* CuSbAsO<sub>6</sub> in No. 15: r²SCAN+U net spin moment 0.00 Bohr magnetons per atom
* In<sub>7</sub>Si<sub>2</sub> in No. 14: r2SCAN net spin moment 0.00 Bohr magnetons per atom
* Co<sub>5</sub>Ir in No. 12: MGGAC net spin moment 1.69 Bohr magnetons per atom
* SrEuIr<sub>4</sub>Ge<sub>4</sub> in No. 65: r2SCAN net spin moment 0.69 Bohr magnetons per atom
* Ba<sub>2</sub>IrSiO<sub>6</sub> in No. 225: r2SCAN (remark: the magnetic order is undecided) net spin moment 0.10 Bohr magnetons per atom
* Au<sub>2</sub>O<sub>3</sub>Se<sub>3</sub>S in No. 14: r²SCAN+rVV10 net spin moment 0.00 Bohr magnetons per atom
* Ta<sub>5</sub>WRu<sub>4</sub> in No. 123: r2SCAN net spin moment 0.14 Bohr magnetons per atom
* Al<sub>2</sub>GeSiTe<sub>6</sub> in No. 9: r²SCAN+rVV10 net spin moment 0.00 Bohr magnetons per atom
* Ni4CoCu3O8 in R-3m, on the lattice of Pd4CoCu3O8: HSE06 (remark: doubtful) net spin moment 0.02 Bohr magnetons per atom
* PbLaBi<sub>3</sub>Nb<sub>2</sub>O<sub>11</sub>Te in No. 4: r2SCAN net spin moment 0.00 Bohr magnetons per atom
* TiVO<sub>4</sub> in No. 65: r²SCAN+U net spin moment 0.00 Bohr magnetons per atom
* Mn3Sn in Pm-3n: r2SCAN net spin moment 0.95 Bohr magnetons per atom